First-principles data

optB88-vdW gives CsRbIrCl4Br2 (space group I-4m2) (remark: doubtful: the smearing may have much effect on the result) a density of states N(E) averaged over approximately EF ± 0.2 eV of 1.149 states/eV per atom and a largest on-site spin moment of 0.000 Bohr magnetons. r2SCAN and r2SCAN+rVV10 gives La3CuSiSe7 (space group No. 173) (remark: signs depend on the cell's orientation) a clamped-ion electro-optic coefficient r33 of 0.08 pm/V, a clamped-ion electro-optic coefficient r13 of -0.37 pm/V, a clamped-ion electro-optic coefficient r51 of -0.39 pm/V and a clamped-ion electro-optic coefficient r41 of 0.00 pm/V.